Simulation summary

Compound, Symmetry, Functional, Result
Nb3O8Zr, "Pmmm, #47", MACE-MPA-0 (machine-learned potential), volume of the conventional unit cell 150.2 Å³; number of formula units Z 1
NiZr5, "P4/mmm, #123", DFT (r2SCAN), volume of the conventional unit cell 125.2 Å³; number of formula units Z 1
CaB6, Pm-3m, PET-MAD-S 1.6 (machine-learned potential), volume of the conventional unit cell (Z = 1) 70.37 Å³
Hg3Ir2Sc3, "P-62m, #189", DFT-PBEsol, volume of the conventional unit cell (8 atoms) 150.9 Å³; volume per atom 18.86 Å³
N2PbSiTi4, "P2/m, #10", MACE-MPA-0 (machine-learned potential), volume of the conventional unit cell 111.3 Å³; number of atoms in the cell 8
B6Ni20V3, "Fm-3m, #225", DFT (r2SCAN), volume of the conventional unit cell (116 atoms) 1112 Å³; volume per atom 9.590 Å³
Al2O6ScY, "R3, #146", MACE-MPA-0 (machine-learned potential), "volume of the conventional unit cell (hexagonal axes, Z = 3) 326.2 Å³"
CsFeS2, "Immm, #71", DFT-PBE, volume of the conventional unit cell 479.6 Å³; number of atoms in the cell 16
Ag3YBr6, Fm-3m, DFT-PBEsol, volume of the conventional unit cell 1262 Å³; number of atoms in the cell 40
scheelite-type sodium technetate(VII), "I41/a, #88", DFT (r2SCAN), volume of the conventional unit cell 328.3 Å³; number of formula units Z 4
C5Y8, "C2/m, #12", DFT (r2SCAN), volume of the conventional unit cell (Z = 2) 543.7 Å³
AlBGaN3, "Imm2, #44", DFT-PBEsol, volume of the conventional unit cell 109.0 Å³; number of formula units Z 2
nickel thiophosphate, "C2/m, #12", DFT-PBE, volume of the conventional unit cell (20 atoms) 430.8 Å³; volume per atom 21.54 Å³
Cd2Se2SnTe, "Imm2, #44", DFT-PBEsol, volume of the conventional unit cell (Z = 2) 301.4 Å³
GaRuZn2, "P63/mmc, #194", PET-OMat-S (machine-learned potential), volume of the conventional unit cell 125.9 Å³; number of atoms in the cell 8
silicon dioxide, "P1, #1", DFT-PBE, volume of the conventional unit cell 209.7 Å³; number of atoms in the cell 12; volume per atom 17.48 Å³
KTaTe3, P63/mmc, r2SCAN+rVV10, volume of the conventional unit cell (Z = 2) 332.5 Å³
ruthenium monosilicide, "P-6m2, #187", rSCAN, volume of the conventional unit cell (Z = 1) 26.56 Å³
CoCu, "P-6m2, #187", DFT-PBE, volume of the conventional unit cell (2 atoms) 22.94 Å³
Mg2AsI, R3m, DFT (LDA), volume of the conventional unit cell (hexagonal axes) 369.8 Å³; number of formula units Z 3; volume per atom 30.82 Å³
TaNb3, P2/m, optB88-vdW, volume of the conventional unit cell 72.98 Å³; number of atoms in the cell 4; volume per atom 18.24 Å³
CaLiP, "Imm2, #44", LAK, volume of the conventional unit cell (Z = 10) 582.3 Å³; volume per atom 19.41 Å³
ordered Ba2PI0.5Br0.5, "P2/m, #10", hybrid DFT (HSE06), volume of the conventional unit cell 314.2 Å³; number of atoms in the cell 8
CdH2I2, "I4/mcm, #140", r2SCAN+rVV10, volume of the conventional unit cell (Z = 4) 541.6 Å³